DFT results

Crystal  Space group  Functional  Energy above hull (E_hull) [meV per atom]  Cohesion energy [eV atom⁻¹]  Crystallographic density D_x [g/cm3]  Formation energy with SOC [eV atom⁻¹]
Cs3ICl2  P-3m1  r2SCAN+rVV10  48  3.18  3.60  -2.110
MgHgPtO4  Imma  r2SCAN  0.0  4.00  9.19  -1.273
BaLaBi2S6  P21/c  r2SCAN+rVV10  0.0  4.42  5.76  -1.361
Cs4Cd2PbSn  Amm2  r2SCAN  0.0  1.66  4.74  -0.300